First-principles data

RaCrN3 (space group P21/m) by r2SCAN -> site-resolved magnetic moment (Cr) 1.17 μ_B
cubic YN(100) on top of tetragonal BaTiO3(100) by r2SCAN+rVV10 -> ideal work of separation 1.65 J/m², shortest nearest-neighbour distance across the interface 1.95 Å, interface dipole potential -1.76 eV
KScTeS (space group R3m) by G0W0 with spin-orbit coupling -> calculated band gap 1.84 eV
MnSbO (space group P4/nmm) by r2SCAN+rVV10 -> Mn-projected spin moment magnitude from a calculation with spin-orbit coupling 3.70 μ_B
MnFe11Pt2Pd2 (space group Amm2), -0.8% (100) biaxial strain by PBEsol -> magnetic moment per atom 2.09 Bohr magnetons per atom
Ba2GeN (space group Pnma) by r2SCAN+rVV10 -> Drude plasma frequency 1.96 eV, rms Fermi velocity ⟨v_F²⟩^(1/2) 2.30 ×10⁵ m/s, ρλ 31.8 ×10⁻¹⁶ Ω m², minimum unscreened plasma frequency 1.94 eV, maximum plasma frequency 1.97 eV, product of bulk resistivity and mean free path (ρ_0λ) along the optimal axis 30.5 ×10⁻¹⁶ Ω m²
CsKNpO4 (space group I4mm) by r2SCAN -> energy above the ground-state hull 15 meV per atom, cohesive energy 5.16 eV per atom, density 5.75 g/cm³, formation enthalpy with spin-orbit coupling -2.729 eV per atom
GdTa3O9 (space group C2/m), paired Gd-on-Ta and Ta-on-Gd antisites, charge: 0 by r2SCAN -> energy required to interchange two atoms on nearby lattice sites 3.45 eV
gamma-Ca2GeO4 by r2SCAN shifted to the HSE06 gap -> absorption threshold for vertical transitions at α = 1 μm⁻¹ 5.61 eV, calculated absorption onset energy minus bandgap 0.14 eV, absorption threshold for vertical transitions at α = 10 μm⁻¹ 6.36 eV, α_direct at λ = 589 nm 0.00 per μm, maximum theoretical PV efficiency for a 0.5-micrometer-thick absorber (direct absorption only) 0.0 %
Eu(TeO3)Cl (space group Pnma) by r2SCAN -> mean Eu Bader volume 15.6 Å3, mean Te Bader volume 21.4 Å3, mean Cl Bader volume 34.3 Å3, mean O Bader volume 17.0 Å3
Cs2Y2S3Te (space group P3m1) by r2SCAN -> lowest Γ-point phonon frequency excluding acoustic modes (imaginary reported as negative) 38.53 cm-1, average high-frequency dielectric constant 5.062, n_∞ (orientational average) 2.250, Δn (n_e − n_o) -0.201
SrAlRuO6 (space group P312) by r2SCAN -> Pugh's ductility index (B/G) 2.51, longitudinal speed of sound 5.91 km s⁻¹, shear sound velocity 3.01 km s⁻¹, Debye velocity 3.38 km s⁻¹, Debye temperature θ_D 428 K, minimal lattice thermal conductivity (k_min) 1.2 W/(m·K)
CaSiO3 (space group C2/c) by r2SCAN -> mean Ca Bader volume 11.8 Å3, mean Si Bader volume 2.9 Å3, mean O Bader volume 15.9 Å3
La7Pd3 (space group P63mc) by r2SCAN -> averaged La self-IFC 51 N/m, averaged Pd self-IFC 44 N/m
K4P21I (space group Cmcm) by r2SCAN+rVV10 -> P–P nearest-neighbor distance 2.14 Å, nearest-neighbour bond length d(K–P) 3.18 Å, nearest-neighbour bond length d(K–I) 3.61 Å
MoSeS (space group P-6m2), at 300 K by r2SCAN+rVV10 -> lattice thermal conductivity (κ_l) along [100] 69 W/(m·K), phonon thermal conductivity along b 69 W/(m·K), lattice part of the thermal conductivity along c 1.4 W/(m·K)
orthorhombic CuSe2(010) on top of orthorhombic InI(010) by r2SCAN+rVV10 (remark: this method failed a lab check: work of separation) -> ideal work of separation 0.34 J/m²
Hg2SSe (space group I41/amd), at 2 GPa by HSE06 -> calculated band gap 0.00 eV
LaPN2 (space group C2/c) by r2SCAN -> rigidity modulus 30 GPa, Young's modulus 80 GPa
Ba2SnAsP (space group P21/m) by r2SCAN+rVV10 -> elastic stiffness constant C44 4.8 GPa, elastic stiffness constant C55 19.8 GPa, elastic stiffness constant C66 7.0 GPa, elastic stiffness constant C15 7.1 GPa, elastic stiffness constant C25 8.2 GPa, elastic stiffness constant C35 7.4 GPa
Zr5Ni4Al (space group P4/m) by r2SCAN -> PDOS(E_F) of zirconium 4d orbitals per eV per atom of Zr 0.73, PDOS(E_F) of nickel 3d orbitals per eV per atom of Ni 0.27, PDOS(E_F) of aluminum 3p orbitals per eV per atom of Al 0.27
Ti3TaNi2 (space group P4/mmm) by r2SCAN -> reflectance at 450 nm 48 %, reflectance at 550 nm 48 %, reflectance at 633 nm 56 %, reflectance at 650 nm 59 %
Gd1.25Sc0.75O3 (space group Ia-3), statistically disordered mixed crystal by r2SCAN -> average Sc–O nearest-neighbor distance 2.17 Å, average Gd–O nearest-neighbor distance 2.30 Å
TaNb4Si3 (space group I4/mcm) by r2SCAN -> elastic stiffness constant C11 401 GPa, elastic stiffness constant C12 129 GPa, elastic stiffness constant C13 110 GPa, elastic stiffness constant C33 351 GPa, elastic stiffness constant C44 92.1 GPa, elastic stiffness constant C66 136 GPa